{"formula": "Pm-3m SrTiO3(110) on R-3m SrCN2(01-12), fit 2", "xc": "r2SCAN+rVV10", "interfacial work of separation [J/m²]": 0.807, "smallest cross-interface atomic separation [Å]": 2.25, "dipole potential step across the interface [eV]": 1.16}
{"formula": "hexagonal AlB2(0001)/rhombohedral Cs2O(0001) interface", "xc": "r2SCAN+rVV10", "remark": "this method failed a lab check: work of separation", "interfacial work of separation [J/m²]": 0.55}
{"formula": "C15 YNi2(110)/orthorhombic Mo2C(010) interface", "xc": "r2SCAN+rVV10", "interfacial work of separation [J/m²]": 4.13, "smallest cross-interface atomic separation [Å]": 1.88, "ΔΦ (YNi2 relative to Mo2C) [eV]": -0.396}
{"formula": "CuPd(110)/LiYF4(101) interface", "xc": "r2SCAN+rVV10", "remark": "this method failed a lab check: a work of adhesion's change between two substrates", "interfacial work of separation [J/m²]": 0.51, "W_ad (capped at 2γ_metal) [J/m²]": 0.51, "θ_c [deg]": 137}